{"formula": "CoF5Mg", "sg": "No. 71", "xc": "r2SCAN+U", "principal component of the electric field gradient at the magnesium site [×10²¹ V/m²]": -3.02, "asymmetry parameter η of the Mg EFG tensor": 0.72, "abs(C_Q) for Mg [MHz]": 14.5, "highest nuclear quadrupole resonance frequency of magnesium [MHz]": 4.02, "principal component of the electric field gradient at the cobalt site [×10²¹ V/m²]": 22.7, "asymmetry parameter η of the Co EFG tensor": 0.14}
{"formula": "Ba3NbO6", "sg": "P1", "xc": "r2SCAN", "principal component of the electric field gradient at the niobium site [×10²¹ V/m²]": 5.12, "asymmetry parameter η of the Nb EFG tensor": 0.90, "abs(C_Q) for Nb [MHz]": 39.6, "highest nuclear quadrupole resonance frequency of niobium [MHz]": 6.14}
{"formula": "Au10BaSb", "sg": "No. 47", "xc": "r2SCAN", "principal component of the electric field gradient at the barium site [×10²¹ V/m²]": 7.36, "asymmetry parameter η of the Ba EFG tensor": 0.40, "abs(C_Q) for Ba [MHz]": 42.0, "highest nuclear quadrupole resonance frequency of barium [MHz]": 21.5, "principal component of the electric field gradient at the antimony site [×10²¹ V/m²]": -16.1, "asymmetry parameter η of the Sb EFG tensor": 0.39}
{"formula": "Na2BiScS4", "sg": "P2/m", "xc": "r2SCAN", "principal component of the electric field gradient at the bismuth site [×10²¹ V/m²]": 2.93, "asymmetry parameter η of the Bi EFG tensor": 0.02, "abs(C_Q) for Bi [MHz]": 29.9, "highest nuclear quadrupole resonance frequency of bismuth [MHz]": 4.99, "principal component of the electric field gradient at the scandium site [×10²¹ V/m²]": 0.72, "asymmetry parameter η of the Sc EFG tensor": 0.38}
{"formula": "KSrBi", "sg": "Pnma", "xc": "r2SCAN+rVV10", "principal component of the electric field gradient at the potassium site [×10²¹ V/m²]": 0.62, "asymmetry parameter η of the K EFG tensor": 0.60, "abs(C_Q) for K [MHz]": 0.907, "highest nuclear quadrupole resonance frequency of potassium [MHz]": 0.480, "principal component of the electric field gradient at the strontium site [×10²¹ V/m²]": 2.03, "asymmetry parameter η of the Sr EFG tensor": 0.39}
{"formula": "BaCaMg2Ni", "sg": "No. 123", "xc": "r2SCAN", "principal component of the electric field gradient at the nickel site [×10²¹ V/m²]": 5.12, "asymmetry parameter η of the Ni EFG tensor": 0.00, "abs(C_Q) for Ni [MHz]": 20.0, "highest nuclear quadrupole resonance frequency of nickel [MHz]": 10.0}
{"formula": "InO6TeZn2", "sg": "No. 15", "xc": "r2SCAN", "principal component of the electric field gradient at the zinc site [×10²¹ V/m²]": -2.82, "asymmetry parameter η of the Zn EFG tensor": 0.51, "abs(C_Q) for Zn [MHz]": 8.31, "highest nuclear quadrupole resonance frequency of zinc [MHz]": 2.38, "principal component of the electric field gradient at the indium site [×10²¹ V/m²]": 7.88, "asymmetry parameter η of the In EFG tensor": 0.04}
{"formula": "Cl4I2Rb2Tc", "sg": "No. 139", "xc": "r2SCAN+rVV10", "principal component of the electric field gradient at the rubidium site [×10²¹ V/m²]": 1.19, "asymmetry parameter η of the Rb EFG tensor": 0.00, "abs(C_Q) for Rb [MHz]": 3.86, "highest nuclear quadrupole resonance frequency of rubidium [MHz]": 1.93, "principal component of the electric field gradient at the technetium site [×10²¹ V/m²]": 4.10, "asymmetry parameter η of the Tc EFG tensor": 0.00}
{"formula": "ordered ZrNiCuGa0.5Al0.5", "sg": "No. 115", "xc": "r2SCAN", "principal component of the electric field gradient at the nickel site [×10²¹ V/m²]": 0.34, "asymmetry parameter η of the Ni EFG tensor": 0.94, "abs(C_Q) for Ni [MHz]": 1.35, "highest nuclear quadrupole resonance frequency of nickel [MHz]": 0.765, "principal component of the electric field gradient at the copper site [×10²¹ V/m²]": -0.37, "asymmetry parameter η of the Cu EFG tensor": 0.97}
{"formula": "F9Ir2Ni", "sg": "No. 150", "xc": "r2SCAN+U", "principal component of the electric field gradient at the nickel site [×10²¹ V/m²]": 2.17, "asymmetry parameter η of the Ni EFG tensor": 0.00, "abs(C_Q) for Ni [MHz]": 8.50, "highest nuclear quadrupole resonance frequency of nickel [MHz]": 4.25}
{"formula": "GdK3P2S8", "sg": "No. 4", "xc": "r2SCAN+rVV10", "principal component of the electric field gradient at the gadolinium site [×10²¹ V/m²]": -10.9, "asymmetry parameter η of the Gd EFG tensor": 0.15, "abs(C_Q) for Gd [MHz]": 335, "highest nuclear quadrupole resonance frequency of gadolinium [MHz]": 168}
{"formula": "Sr3Au3Al", "sg": "C2/m", "xc": "r2SCAN", "principal component of the electric field gradient at the aluminum site [×10²¹ V/m²]": 1.60, "asymmetry parameter η of the Al EFG tensor": 0.42, "abs(C_Q) for Al [MHz]": 5.66, "highest nuclear quadrupole resonance frequency of aluminum [MHz]": 1.64}
{"formula": "CoI4Sr", "sg": "No. 141", "xc": "r2SCAN+U+rVV10", "principal component of the electric field gradient at the strontium site [×10²¹ V/m²]": 0.149, "asymmetry parameter η of the Sr EFG tensor": 0.00, "abs(C_Q) for Sr [MHz]": 1.10, "highest nuclear quadrupole resonance frequency of strontium [MHz]": 0.183, "principal component of the electric field gradient at the cobalt site [×10²¹ V/m²]": -1.94, "asymmetry parameter η of the Co EFG tensor": 0.00}
{"formula": "Au2In2Pd3", "sg": "No. 166", "xc": "r2SCAN", "principal component of the electric field gradient at the indium site [×10²¹ V/m²]": 12.7, "asymmetry parameter η of the In EFG tensor": 0.00, "abs(C_Q) for In [MHz]": 238, "highest nuclear quadrupole resonance frequency of indium [MHz]": 39.6}
{"formula": "Cl6Hg3S2Zr", "sg": "No. 164", "xc": "r2SCAN+rVV10", "principal component of the electric field gradient at the zirconium site [×10²¹ V/m²]": 0.59, "asymmetry parameter η of the Zr EFG tensor": 0.00, "abs(C_Q) for Zr [MHz]": 2.50, "highest nuclear quadrupole resonance frequency of zirconium [MHz]": 0.749, "principal component of the electric field gradient at the sulfur site [×10²¹ V/m²]": -7.81, "asymmetry parameter η of the S EFG tensor": 0.00}
{"formula": "CaO4Se", "sg": "No. 14", "xc": "r2SCAN", "principal component of the electric field gradient at the calcium site [×10²¹ V/m²]": -1.41, "asymmetry parameter η of the Ca EFG tensor": 0.93, "abs(C_Q) for Ca [MHz]": 1.39, "highest nuclear quadrupole resonance frequency of calcium [MHz]": 0.271, "principal component of the electric field gradient at the selenium site [×10²¹ V/m²]": 2.86, "asymmetry parameter η of the Se EFG tensor": 0.19}
{"formula": "Al2Br8Sn", "sg": "No. 12", "xc": "r2SCAN+rVV10", "principal component of the electric field gradient at the aluminum site [×10²¹ V/m²]": -1.34, "asymmetry parameter η of the Al EFG tensor": 0.26, "abs(C_Q) for Al [MHz]": 4.76, "highest nuclear quadrupole resonance frequency of aluminum [MHz]": 1.41, "principal component of the electric field gradient at the tin site [×10²¹ V/m²]": -3.03, "asymmetry parameter η of the Sn EFG tensor": 0.41}
{"formula": "C16H13FN2O2", "sg": "No. 2", "xc": "r2SCAN+rVV10", "principal component of the electric field gradient at the fluorine site [×10²¹ V/m²]": 27.3, "asymmetry parameter η of the F EFG tensor": 0.17}
{"formula": "AgInMg2", "sg": "No. 139", "xc": "r2SCAN", "principal component of the electric field gradient at the magnesium site [×10²¹ V/m²]": 0.25, "asymmetry parameter η of the Mg EFG tensor": 0.00, "abs(C_Q) for Mg [MHz]": 1.20, "highest nuclear quadrupole resonance frequency of magnesium [MHz]": 0.360, "principal component of the electric field gradient at the silver site [×10²¹ V/m²]": 2.18, "asymmetry parameter η of the Ag EFG tensor": 0.00}
{"formula": "AuIn2Yb", "sg": "No. 63", "xc": "r2SCAN", "principal component of the electric field gradient at the indium site [×10²¹ V/m²]": 5.15, "asymmetry parameter η of the In EFG tensor": 0.29, "abs(C_Q) for In [MHz]": 96.2, "highest nuclear quadrupole resonance frequency of indium [MHz]": 15.9}
{"formula": "BaCaPdSr2", "sg": "No. 123", "xc": "r2SCAN", "principal component of the electric field gradient at the strontium site [×10²¹ V/m²]": -7.72, "abs(C_Q) for Sr [MHz]": 57.0, "highest nuclear quadrupole resonance frequency of strontium [MHz]": 9.49, "principal component of the electric field gradient at the calcium site [×10²¹ V/m²]": -3.77}
{"formula": "RuV15", "sg": "No. 221", "xc": "r2SCAN", "principal component of the electric field gradient at the ruthenium site [×10²¹ V/m²]": 0.00}
{"formula": "AlInMnSe4", "sg": "No. 82", "xc": "r2SCAN+rVV10", "principal component of the electric field gradient at the manganese site [×10²¹ V/m²]": -0.142, "asymmetry parameter η of the Mn EFG tensor": 0.04, "abs(C_Q) for Mn [MHz]": 1.14, "highest nuclear quadrupole resonance frequency of manganese [MHz]": 0.341, "principal component of the electric field gradient at the indium site [×10²¹ V/m²]": -0.50, "asymmetry parameter η of the In EFG tensor": 0.06}
{"formula": "MgP2Rh2", "sg": "No. 139", "xc": "r2SCAN", "principal component of the electric field gradient at the phosphorus site [×10²¹ V/m²]": 0.60, "asymmetry parameter η of the P EFG tensor": 0.00}
{"formula": "C14H30O22S2Zn", "sg": "No. 2", "xc": "r2SCAN+rVV10", "principal component of the electric field gradient at the zinc site [×10²¹ V/m²]": -1.89, "asymmetry parameter η of the Zn EFG tensor": 0.70, "abs(C_Q) for Zn [MHz]": 5.59, "highest nuclear quadrupole resonance frequency of zinc [MHz]": 1.55, "principal component of the electric field gradient at the sulfur site [×10²¹ V/m²]": -2.10, "asymmetry parameter η of the S EFG tensor": 0.62}
{"formula": "Ge2MgNi9", "sg": "No. 123", "xc": "r2SCAN", "principal component of the electric field gradient at the magnesium site [×10²¹ V/m²]": 0.19, "asymmetry parameter η of the Mg EFG tensor": 0.00, "abs(C_Q) for Mg [MHz]": 0.937, "highest nuclear quadrupole resonance frequency of magnesium [MHz]": 0.281, "principal component of the electric field gradient at the germanium site [×10²¹ V/m²]": -0.03}
{"formula": "Al2BaO6Te", "sg": "No. 15", "xc": "r2SCAN", "principal component of the electric field gradient at the barium site [×10²¹ V/m²]": -7.88, "asymmetry parameter η of the Ba EFG tensor": 0.49, "abs(C_Q) for Ba [MHz]": 45.0, "highest nuclear quadrupole resonance frequency of barium [MHz]": 23.4, "principal component of the electric field gradient at the aluminum site [×10²¹ V/m²]": 1.92, "asymmetry parameter η of the Al EFG tensor": 0.59}
{"formula": "LiMn2O4", "sg": "No. 12", "xc": "r2SCAN+U", "principal component of the electric field gradient at the lithium site [×10²¹ V/m²]": 0.06, "asymmetry parameter η of the Li EFG tensor": 0.42, "abs(C_Q) for Li [MHz]": 0.058, "highest nuclear quadrupole resonance frequency of lithium [MHz]": 0.030}
{"formula": "ordered Zr0.5Ti0.5Ni", "sg": "No. 38", "xc": "r2SCAN", "principal component of the electric field gradient at the zirconium site [×10²¹ V/m²]": 4.74, "asymmetry parameter η of the Zr EFG tensor": 0.57, "abs(C_Q) for Zr [MHz]": 20.2, "highest nuclear quadrupole resonance frequency of zirconium [MHz]": 5.73, "principal component of the electric field gradient at the titanium site [×10²¹ V/m²]": -0.69, "asymmetry parameter η of the Ti EFG tensor": 0.82}
{"formula": "Sc2Ti4Zn3N3", "sg": "C2/c", "xc": "r2SCAN", "principal component of the electric field gradient at the scandium site [×10²¹ V/m²]": 2.64, "asymmetry parameter η of the Sc EFG tensor": 0.13, "abs(C_Q) for Sc [MHz]": 14.1, "highest nuclear quadrupole resonance frequency of scandium [MHz]": 3.01}
{"formula": "Ba2Ga4InPd3", "sg": "No. 115", "xc": "r2SCAN", "principal component of the electric field gradient at the barium site [×10²¹ V/m²]": 1.30, "asymmetry parameter η of the Ba EFG tensor": 0.71, "abs(C_Q) for Ba [MHz]": 7.43, "highest nuclear quadrupole resonance frequency of barium [MHz]": 4.02, "principal component of the electric field gradient at the indium site [×10²¹ V/m²]": -5.99, "asymmetry parameter η of the In EFG tensor": 0.00}
{"formula": "F6Fr3Tl", "sg": "No. 14", "xc": "r2SCAN", "principal component of the electric field gradient at the thallium site [×10²¹ V/m²]": 1.82, "asymmetry parameter η of the Tl EFG tensor": 0.47}